formula; space group; theory; result
SrSn3Cl8; Pm-3m; r2SCAN+rVV10 shifted to the HSE06 gap; "energy at which direct absorption first reaches 10 per micrometre 4.50 eV; absorption coefficient at 589 nm from direct transitions 0.00 per μm; ideal solar cell efficiency for a 0.5 μm thick absorber with direct absorption only 0.0 %"
cubic PuRa2NaO6; Fm-3m, No. 225; r2SCAN shifted to the HSE06 gap; "energy at which direct absorption first reaches 10 per micrometre 3.58 eV; absorption coefficient at 589 nm from direct transitions 0.00 per μm; ideal solar cell efficiency for a 0.5 μm thick absorber with direct absorption only 1.3 %"
K2NaTlF6; Fm-3m; r2SCAN shifted to the HSE06 gap; "energy at which direct absorption first reaches 10 per micrometre 6.63 eV; absorption coefficient at 589 nm from direct transitions 0.00 per μm; ideal solar cell efficiency for a 0.5 μm thick absorber with direct absorption only 0.0 %"
cubic K4SrC3N6; Im-3m, No. 229; r2SCAN shifted to the HSE06 gap; "energy at which direct absorption first reaches 10 per micrometre 5.42 eV; absorption coefficient at 589 nm from direct transitions 0.00 per μm; ideal solar cell efficiency for a 0.5 μm thick absorber with direct absorption only 0.0 %"
monoclinic BiAg3F7; Cm, No. 8; r2SCAN shifted to the HSE06 gap; "energy at which direct absorption first reaches 10 per micrometre 0.78 eV; ideal solar cell efficiency for a 0.5 μm thick absorber with direct absorption only 23.9 %"
cubic Fr2RbCmF6; Fm-3m, No. 225; r2SCAN shifted to the HSE06 gap; "energy at which direct absorption first reaches 10 per micrometre 7.80 eV; absorption coefficient at 589 nm from direct transitions 0.00 per μm; ideal solar cell efficiency for a 0.5 μm thick absorber with direct absorption only 0.0 %"
cubic NbBaF7; Pa-3, No. 205; r2SCAN shifted to the HSE06 gap; "energy at which direct absorption first reaches 10 per micrometre 7.21 eV; absorption coefficient at 589 nm from direct transitions 0.00 per μm; ideal solar cell efficiency for a 0.5 μm thick absorber with direct absorption only 0.0 %"
Cs2PbFeCl6; Immm; r2SCAN+U+rVV10 shifted to the HSE06 gap; "energy at which direct absorption first reaches 10 per micrometre 4.36 eV; absorption coefficient at 589 nm from direct transitions 0.00 per μm; ideal solar cell efficiency for a 0.5 μm thick absorber with direct absorption only 0.1 %"
cubic WBe4O7; F-43m, No. 216; r2SCAN shifted to the HSE06 gap; "energy at which direct absorption first reaches 10 per micrometre 4.35 eV; absorption coefficient at 589 nm from direct transitions 0.00 per μm; ideal solar cell efficiency for a 0.5 μm thick absorber with direct absorption only 0.0 %"
cubic thorium diphosphate; Pa-3, No. 205; r2SCAN shifted to the HSE06 gap; "energy at which direct absorption first reaches 10 per micrometre 7.68 eV; absorption coefficient at 589 nm from direct transitions 0.00 per μm; ideal solar cell efficiency for a 0.5 μm thick absorber with direct absorption only 0.0 %"